Computed values

a ZnS (100) [F-43m]/GdScO<sub>3</sub> (100) [Pnma] stack, lattice match 2 was studied in r2SCAN+rVV10 with HSE06 band edges (remark: 4f levels left out), where its valence offset (film less substrate) equals 1.80 eV and its conduction offset (film less substrate) equals -1.08 eV.

Within DFT-PBEsol, ScCaS<sub>2</sub> [P6<sub>3</sub>/mmc] (remark: without LO-TO splitting) is found to have a highest zone-center phonon of 314 cm⁻¹.

Within DFT-r2SCAN, MgCrB4 [Pbam] is found to have a mean field temperature of 1230 K and a Curie Weiss temperature of -1100 K.

monoclinic Mo<sub>9</sub>O<sub>26</sub> [P2/c] was studied in r2SCAN+U, where its formation energy equals -1.9 eV per atom. As measured, Mo9O26 (phase not stated) has a formation enthalpy of -1.934 eV/atom.

La<sub>3</sub>N<sub>2</sub>Cl<sub>3</sub> [Cmmm] was studied in r2SCAN+rVV10, where its formation energy equals -2.3 eV per atom.

La<sub>2</sub>YCBi [P4/mmm] was studied in r2SCAN+rVV10, where its formation energy equals -0.7 eV per atom.

La<sub>6</sub>SbS<sub>5</sub> [C2/m] was studied in r2SCAN+rVV10, where its states at the Fermi level equals 0.49 per eV per atom.

Au<sub>2</sub>Ag<sub>5</sub> [I4/mmm] (-1% (100) biaxial strain) was studied in DFT-r2SCAN, where its volume equals 17 Å³ per atom.